Simulation summary

r²SCAN predicts that TaVP4 (space group Cm) has a ħω_p of 1.04 eV, a √⟨v_F²⟩ of 3.31 ×10⁵ m/s, an electrical resistivity times electron MFP of 175 ×10⁻¹⁶ Ω m², a minimum plasma frequency of 0.61 eV, a plasma frequency along the direction where it is highest of 1.44 eV and a figure of merit ρλ along the optimal transport axis of 108 ×10⁻¹⁶ Ω m². r²SCAN predicts that Sc6Co5Rh (space group Cmmm) has a ħω_p of 3.23 eV, a √⟨v_F²⟩ of 4.92 ×10⁵ m/s, an electrical resistivity times electron MFP of 24.2 ×10⁻¹⁶ Ω m², a minimum plasma frequency of 3.19 eV, a plasma frequency along the direction where it is highest of 3.26 eV and a figure of merit ρλ along the optimal transport axis of 23.4 ×10⁻¹⁶ Ω m².